At the hybrid DFT (HSE06) level, Sc on Hf's site next to W on Hf's site in HfZrO4 (Pc) (an ordered alloy) (remark: shallow levels aren't counted) shows a max. stable charge state of 2 e.
According to DFT (r2SCAN), Nb2PaSrO8 (I-4) has a convex hull distance ΔE_hull of 56 meV/atom, a crystal binding energy relative to isolated atoms of 6.91 eV atom⁻¹, a ρ of 6.44 g cm⁻³ and a SOC-corrected formation energy of -3.266 eV atom⁻¹.
According to DFT (r2SCAN), Sn4AgMg3Sr2 (P-4m2) has a perceptual lightness L* of 72, a colour parameter a* of 1, a CIE b* of -12 and a colour coordinate C* (CIELAB) of 12.
At the DFT (r2SCAN) level, Mg2Co (Fddd) shows a bulk resistivity times mean free path along the axis where the product is largest of 21.0 ×10⁻¹⁶ Ω m² and a current spin polarization of 88 %.